When the (310) face of lanthanum platinum oxide (La$_{4}$Pt$_{6}$O$_{19}$) in I23, #197 is calculated with r2SCAN meta-GGA, the surface energy per unit area is 1.54 J/m^2.